Simulation summary

Task: estimate the r2SCAN+rVV10 with HSE06 band edges result for an Ir(110) (Fm$\bar{3}$m)/CoSb$_3$(110) (Im$\bar{3}$) Schottky contact (remark: this method failed a lab check: a barrier's change between two metals on one substrate).
Answer: n-type Schottky barrier height 0.54 eV and p-type Schottky barrier height 0.26 eV

Task: estimate the r2SCAN+rVV10 with HSE06 band edges result for a Pt$_3$Sn(111)/BaO(001) (rock salt type) stack.
Answer: n-type Schottky barrier height 2.16 eV

Q: What does r2SCAN with HSE06 band edges give for MgY on diamond(111) (remark: this method failed its lab check)?
A: The n-type Schottky barrier height is 4.48 eV and the p-type Schottky barrier height is 0.82 eV.

Q: What does r2SCAN with hybrid band edges give for amorphous Al0.8Ca0.2O1.2N0.13 on GaN (remark: a learned potential made the glass; this method failed a lab check: barrier for electrons)?
A: The conduction band offset E$_c$(Al$_{0.8}$Ca$_{0.2}$O$_{1.2}$N$_{0.13}$) − E$_c$(GaN) is 2.204 eV.

Task: estimate the r2SCAN with HSE06 band edges result for the Co$_2$Si/Si(111) metal-semiconductor junction, with Sb segregated at the interface (remark: this method failed its lab check).
Answer: n-type Schottky barrier height 0.05 eV and p-type Schottky barrier height 1.07 eV

Task: estimate the r2SCAN+rVV10 with HSE06 band edges result for a MoB(001) (I4$_1$/amd)/GaP(110) (F$\bar{4}$3m) Schottky contact (remark: this method failed a lab check: a barrier's change between two metals on one substrate).
Answer: n-type Schottky barrier height 0.72 eV and p-type Schottky barrier height 1.50 eV

Task: estimate the r2SCAN with HSE06 band edges result for the Cu/Ga$_2$AsSb(110) metal-semiconductor junction (remark: this method failed a lab check: a barrier's change between two contacts on one III–V crystal; this method failed a lab check: a barrier's change between two nitrides or other such compounds on Si or Ge).
Answer: n-type Schottky barrier height 0.13 eV and p-type Schottky barrier height 0.28 eV

Q: What does r2SCAN with HSE06 band edges give for the Sr$_5$Si$_3$/AlGaAs$_2$(001) metal-semiconductor junction (remark: this method failed its lab check)?
A: The n-type Schottky barrier height is 1.00 eV and the p-type Schottky barrier height is 0.74 eV.

Task: estimate the r2SCAN+rVV10 with HSE06 band edges result for a C(0001) (P6$_3$/mmc)/Sr$_2$Si(001) (Pnma) Schottky contact (remark: this method failed a lab check: a barrier's change between two metals on one substrate).
Answer: n-type Schottky barrier height 0.64 eV and p-type Schottky barrier height 0.15 eV

Q: What does r2SCAN+rVV10 with HSE06 band edges give for an Au(111) (Fm$\bar{3}$m)/CaF$_2$(111) (Fm$\bar{3}$m) Schottky contact (remark: this method failed a lab check: a barrier's change between two metals on one substrate)?
A: The n-type Schottky barrier height is 4.57 eV and the p-type Schottky barrier height is 4.92 eV.

Q: What does r2SCAN+rVV10 with HSE06 band edges give for a Hf(0001) (P6$_3$/mmc)/BeO(10$\bar{1}$0) (P6$_3$mc) Schottky contact, coincidence cell 3 (remark: this method failed a lab check: a barrier's change between two metals on one substrate)?
A: The n-type Schottky barrier height is 4.53 eV and the p-type Schottky barrier height is 5.06 eV.

Task: estimate the HSE result for the NiSi$_2$(110)/Si(110) interface (remark: an idealized interface; the same calculation in r2SCAN failed its lab check).
Answer: electron barrier height 0.46 eV and Φ$_{Bp}$ 0.69 eV

Q: What does r2SCAN+rVV10 with HSE06 band edges give for a WSi$_2$(101) (I4/mmm)/ScNiSb(110) (F$\bar{4}$3m) Schottky contact (remark: this method failed a lab check: a barrier's change between two metals on one substrate)?
A: The n-type Schottky barrier height is 0.18 eV and the p-type Schottky barrier height is 0.18 eV.

Task: estimate the r2SCAN with HSE06 band edges result for the Pt$_2$Sn$_3$/CdS(0001) metal-semiconductor junction (remark: this method failed its lab check).
Answer: n-type Schottky barrier height -0.14 eV and p-type Schottky barrier height 2.30 eV

Task: estimate the r2SCAN+rVV10 with HSE06 band edges result for a Ni$_2$In$_3$(10$\bar{1}$0) (P$\bar{3}$m1)/Rb$_2$Te(111) (Fm$\bar{3}$m) Schottky contact (remark: this method failed a lab check: a barrier's change between two metals on one substrate).
Answer: n-type Schottky barrier height 0.81 eV and p-type Schottky barrier height 1.71 eV

Q: What does r2SCAN+rVV10 with HSE06 band edges give for ML SnSe$_2$ contacted by VSe$_2$ (remark: this method failed a lab check: a barrier's change between two contacts, against spectra)?
A: The n-type Schottky barrier height is 0.273 eV and the p-type Schottky barrier height is 1.162 eV.